First-principles data

Within GFN1-xTB (tight binding), Ga5NP2As2 in R3m is found to have a unit cell volume (hexagonal axes, 30 atoms) of 635.8 Å³.
Within DFT (r2SCAN), the potassium neptunium oxide K2NpO4 in I4/mmm is found to have a unit cell volume of 243.6 Å³, a number of formula units Z of 2 and a volume per atom of 17.40 Å³.